Simulation summary

r2SCAN with HSE06 band edges predicts that F(O) in pabstite (BaSnSi3O9) (Wyckoff position 12l (0.09, 0.41, 0.11)) has an E_ZPL (hole capture, initial charge -1) of 4.30 eV, a Franck-Condon shift dFC for capture of a hole by a center of charge -1 of 2.71 eV, an average phonon energy ⟨ħω⟩ for hole trapping at a defect of charge -1 of 45 meV, a classical NMP hole-capture barrier (initial charge state -1) of 0.24 eV, a peak photon energy emitted if hole capture by the -1 charge state is radiative of 1.60 eV and a luminescence band width at 300 K for capture of a hole by the defect with charge -1 of 0.98 eV.

r2SCAN+rVV10 with HSE06 band edges gives I(Se) in Ge1 P1 Rb3 Se7 [No. 2] (site multiplicity 2, Wyckoff letter i, coordinates 0.47, 0.48, 0.7) an E_ZPL (hole capture, initial charge -1) of 1.34 eV, a Franck-Condon shift dFC for capture of a hole by a center of charge -1 of 0.46 eV, an average phonon energy ⟨ħω⟩ for hole trapping at a defect of charge -1 of 17 meV, a Huang–Rhys factor S (lower bound, hole capture, q = -1) of 27.1, a classical NMP hole-capture barrier (initial charge state -1) of 0.42 eV and a peak photon energy emitted if hole capture by the -1 charge state is radiative of 0.88 eV.

HSE predicts that Mo(Zr) in tetragonal ZrO2 has a ZPL energy for electron capture by the +2 charge state of 2.98 eV, a lattice relaxation energy for electron capture by the +2 charge state of 1.07 eV, an avg. phonon energy (e⁻ capture at q = +2) of 90 meV, a lower bound on the Huang–Rhys factor S for electron capture in charge state +2 of 11.9, a configuration-coordinate crossing-point barrier for electron capture by the +2 charge state of 0.85 eV and a PL peak position for radiative electron capture by the +2 charge state of 1.91 eV.

r2SCAN with HSE06 band edges gives Li on Mg's site in MgSeO4 [Cmcm] (remark: further charges may be stable) a ZPL energy for electron capture by the 0 charge state of 3.69 eV, a lattice relaxation energy for electron capture by the 0 charge state of 1.27 eV, an avg. phonon energy (e⁻ capture at q = 0) of 78 meV, a lower bound on the Huang–Rhys factor S for electron capture in charge state 0 of 16.3, a configuration-coordinate crossing-point barrier for electron capture by the 0 charge state of 1.15 eV and a PL peak position for radiative electron capture by the 0 charge state of 2.42 eV.

r2SCAN with HSE06 band edges gives K on Ba's site in BaCa2MgSi2O8 [P-3] (remark: further charges may be stable) a ZPL energy for electron capture by the 0 charge state of 5.51 eV, a lattice relaxation energy for electron capture by the 0 charge state of 1.60 eV, an avg. phonon energy (e⁻ capture at q = 0) of 65 meV, a lower bound on the Huang–Rhys factor S for electron capture in charge state 0 of 24.6, a configuration-coordinate crossing-point barrier for electron capture by the 0 charge state of 2.40 eV and a PL peak position for radiative electron capture by the 0 charge state of 3.91 eV.

r2SCAN+rVV10 with HSE06 band edges gives interstitial As in CaAl2Si2-type BaCd2As2 [P-3m1] (remark: further charges may be stable) an E_ZPL (hole capture, initial charge 0) of 0.55 eV, a Franck-Condon shift dFC for capture of a hole by a center of charge 0 of 0.55 eV, an average phonon energy ⟨ħω⟩ for hole trapping at a defect of charge 0 of 9 meV, a Huang–Rhys factor S (lower bound, hole capture, q = 0) of 63.0 and a classical NMP hole-capture barrier (initial charge state 0) of 0.00 eV.

r2SCAN with HSE06 band edges gives Be on B's site in KZn2(BO3)Cl2 [R32] (remark: further charges may be stable) a ZPL energy for electron capture by the 0 charge state of 3.50 eV, a lattice relaxation energy for electron capture by the 0 charge state of 0.96 eV, an avg. phonon energy (e⁻ capture at q = 0) of 76 meV, a configuration-coordinate crossing-point barrier for electron capture by the 0 charge state of 1.67 eV, a PL peak position for radiative electron capture by the 0 charge state of 2.54 eV and an emission FWHM at 300 K for electron capture in charge state 0 of 0.67 eV.

r2SCAN+rVV10 with HSE06 band edges gives F(S) in Ag1 Nb1 Rb2 S4 [No. 70] an E_ZPL (hole capture, initial charge 0) of 1.77 eV, a Franck-Condon shift dFC for capture of a hole by a center of charge 0 of 0.61 eV, an average phonon energy ⟨ħω⟩ for hole trapping at a defect of charge 0 of 31 meV, a Huang–Rhys factor S (lower bound, hole capture, q = 0) of 19.9, a classical NMP hole-capture barrier (initial charge state 0) of 0.55 eV and a peak photon energy emitted if hole capture by the 0 charge state is radiative of 1.16 eV.

r2SCAN with HSE06 band edges predicts that In(Ta) in Ba2 In1 O6 Ta1 [No. 225] (remark: further charges may be stable) has a ZPL energy for electron capture by the 0 charge state of 4.80 eV, a lattice relaxation energy for electron capture by the 0 charge state of 3.85 eV, an avg. phonon energy (e⁻ capture at q = 0) of 64 meV, a lower bound on the Huang–Rhys factor S for electron capture in charge state 0 of 60.3 and a configuration-coordinate crossing-point barrier for electron capture by the 0 charge state of 0.06 eV.

r2SCAN+rVV10 with HSE06 band edges predicts that V(O) in O1 Sn1 [No. 31] (remark: further charges may be stable) has a ZPL energy for electron capture by the +1 charge state of 1.35 eV, a lattice relaxation energy for electron capture by the +1 charge state of 0.64 eV, an avg. phonon energy (e⁻ capture at q = +1) of 20 meV, a lower bound on the Huang–Rhys factor S for electron capture in charge state +1 of 32.5, a configuration-coordinate crossing-point barrier for electron capture by the +1 charge state of 0.20 eV and a PL peak position for radiative electron capture by the +1 charge state of 0.71 eV.

r2SCAN with HSE06 band edges predicts that bismuth-site cerium in tetragonal scheelite VBiO4 has an E_ZPL (hole capture, initial charge 0) of 1.87 eV, a Franck-Condon shift dFC for capture of a hole by a center of charge 0 of 0.59 eV, an average phonon energy ⟨ħω⟩ for hole trapping at a defect of charge 0 of 70 meV, a Huang–Rhys factor S (lower bound, hole capture, q = 0) of 8.3, a classical NMP hole-capture barrier (initial charge state 0) of 0.70 eV and a peak photon energy emitted if hole capture by the 0 charge state is radiative of 1.28 eV.

r2SCAN with HSE06 band edges predicts that V(N) in N2 O1 Sr1 W1 [No. 1] (1a position with (x, y, z) = (0.26, 0.71, 0.74)) (remark: further charges may be stable) has an E_ZPL (hole capture, initial charge +2) of 1.00 eV, a Franck-Condon shift dFC for capture of a hole by a center of charge +2 of 0.27 eV, an average phonon energy ⟨ħω⟩ for hole trapping at a defect of charge +2 of 52 meV, a Huang–Rhys factor S (lower bound, hole capture, q = +2) of 5.2, a classical NMP hole-capture barrier (initial charge state +2) of 0.49 eV and a peak photon energy emitted if hole capture by the +2 charge state is radiative of 0.73 eV.

r2SCAN with HSE06 band edges gives S(O) in α-PbO2-type TiO2 (remark: further charges may be stable) a ZPL energy for electron capture by the +1 charge state of 2.26 eV, a lattice relaxation energy for electron capture by the +1 charge state of 0.71 eV, an avg. phonon energy (e⁻ capture at q = +1) of 60 meV, a lower bound on the Huang–Rhys factor S for electron capture in charge state +1 of 11.9, a configuration-coordinate crossing-point barrier for electron capture by the +1 charge state of 0.83 eV and a PL peak position for radiative electron capture by the +1 charge state of 1.54 eV.

r2SCAN with HSE06 band edges predicts that V(O) in Li1 O8 Ta3 [No. 15] (8f (0.15, 0.05, 0.06)) (remark: further charges may be stable) has an E_ZPL (hole capture, initial charge +1) of 3.83 eV, a Franck-Condon shift dFC for capture of a hole by a center of charge +1 of 1.41 eV, an average phonon energy ⟨ħω⟩ for hole trapping at a defect of charge +1 of 59 meV, a Huang–Rhys factor S (lower bound, hole capture, q = +1) of 24.1, a classical NMP hole-capture barrier (initial charge state +1) of 1.04 eV and a peak photon energy emitted if hole capture by the +1 charge state is radiative of 2.42 eV.

r2SCAN with HSE06 band edges predicts that N(O) in Cl1 O3 Se1 Sm1 [No. 62] (8d: 0.14, 0.58, 0.07) has a ZPL energy for electron capture by the 0 charge state of 3.74 eV, a lattice relaxation energy for electron capture by the 0 charge state of 1.13 eV, an avg. phonon energy (e⁻ capture at q = 0) of 49 meV, a lower bound on the Huang–Rhys factor S for electron capture in charge state 0 of 23.2 and a PL peak position for radiative electron capture by the 0 charge state of 2.62 eV.

r2SCAN+rVV10 with HSE06 band edges gives V(S) in B1 P1 S4 [No. 23] (remark: further charges may be stable) a ZPL energy for electron capture by the +1 charge state of 2.88 eV, a lattice relaxation energy for electron capture by the +1 charge state of 0.68 eV, an avg. phonon energy (e⁻ capture at q = +1) of 49 meV, a lower bound on the Huang–Rhys factor S for electron capture in charge state +1 of 13.9, a configuration-coordinate crossing-point barrier for electron capture by the +1 charge state of 1.76 eV and a PL peak position for radiative electron capture by the +1 charge state of 2.19 eV.

r2SCAN with HSE06 band edges gives Mn(Ge) in Be1 Cd1 Ge2 P4 [No. 82] (2d site at (0, 0.5, 0.75)) an E_ZPL (hole capture, initial charge -1) of 0.94 eV, a Franck-Condon shift dFC for capture of a hole by a center of charge -1 of 0.12 eV, an average phonon energy ⟨ħω⟩ for hole trapping at a defect of charge -1 of 32 meV and a peak photon energy emitted if hole capture by the -1 charge state is radiative of 0.81 eV.

r2SCAN with HSE06 band edges predicts that V(N) in Mg3 N4 W1 [No. 31] (2a position with (x, y, z) = (0, 0.14, 0.6)) (remark: further charges may be stable) has an E_ZPL (hole capture, initial charge 0) of 3.22 eV, a Franck-Condon shift dFC for capture of a hole by a center of charge 0 of 0.59 eV, an average phonon energy ⟨ħω⟩ for hole trapping at a defect of charge 0 of 74 meV, a Huang–Rhys factor S (lower bound, hole capture, q = 0) of 8.0, a classical NMP hole-capture barrier (initial charge state 0) of 2.96 eV and a peak photon energy emitted if hole capture by the 0 charge state is radiative of 2.64 eV.

r2SCAN with HSE06 band edges predicts that As vacancy in PtAs2 [Pa-3] (remark: further charges may be stable) has an E_ZPL (hole capture, initial charge -1) of 0.46 eV, a Franck-Condon shift dFC for capture of a hole by a center of charge -1 of 0.03 eV, a peak photon energy emitted if hole capture by the -1 charge state is radiative of 0.43 eV and a luminescence band width at 300 K for capture of a hole by the defect with charge -1 of 0.10 eV.

HSE gives Al on Ge's site in Ca2Ge7O16 [P-4b2] (site 4g at 0.37 0.87 0) a ZPL energy for electron capture by the 0 charge state of 4.03 eV, a lattice relaxation energy for electron capture by the 0 charge state of 1.48 eV, an avg. phonon energy (e⁻ capture at q = 0) of 63 meV, a lower bound on the Huang–Rhys factor S for electron capture in charge state 0 of 23.3, a configuration-coordinate crossing-point barrier for electron capture by the 0 charge state of 1.11 eV and a PL peak position for radiative electron capture by the 0 charge state of 2.56 eV.

r2SCAN with HSE06 band edges predicts that Be vacancy in BeGeN2 [Pna21] (remark: further charges may be stable) has a ZPL energy for electron capture by the -1 charge state of 3.07 eV, a lattice relaxation energy for electron capture by the -1 charge state of 0.62 eV, an avg. phonon energy (e⁻ capture at q = -1) of 79 meV, a lower bound on the Huang–Rhys factor S for electron capture in charge state -1 of 7.9, a configuration-coordinate crossing-point barrier for electron capture by the -1 charge state of 2.41 eV and a PL peak position for radiative electron capture by the -1 charge state of 2.45 eV.

r2SCAN with HSE06 band edges predicts that N(In) in Al1 In2 N3 [No. 36] has a ZPL energy for electron capture by the +1 charge state of 1.10 eV, a lattice relaxation energy for electron capture by the +1 charge state of 1.61 eV, an avg. phonon energy (e⁻ capture at q = +1) of 28 meV, a lower bound on the Huang–Rhys factor S for electron capture in charge state +1 of 56.9 and a configuration-coordinate crossing-point barrier for electron capture by the +1 charge state of 0.04 eV.

r2SCAN with HSE06 band edges gives interstitial O in Sr3B6O11F2 [P21] a ZPL energy for electron capture by the -1 charge state of 4.45 eV, a lattice relaxation energy for electron capture by the -1 charge state of 1.89 eV, an avg. phonon energy (e⁻ capture at q = -1) of 81 meV, a lower bound on the Huang–Rhys factor S for electron capture in charge state -1 of 23.4 and a PL peak position for radiative electron capture by the -1 charge state of 2.56 eV.

r2SCAN+rVV10 with HSE06 band edges gives Zn(Se) in ordered Mg0.5Zn0.5Se [No. 33] (4a position with (x, y, z) = (0.07, 0.62, 0.37)) (remark: further charges may be stable) a ZPL energy for electron capture by the +2 charge state of 1.69 eV, a lattice relaxation energy for electron capture by the +2 charge state of 0.81 eV, an avg. phonon energy (e⁻ capture at q = +2) of 16 meV, a lower bound on the Huang–Rhys factor S for electron capture in charge state +2 of 50.4, a configuration-coordinate crossing-point barrier for electron capture by the +2 charge state of 0.24 eV and a PL peak position for radiative electron capture by the +2 charge state of 0.87 eV.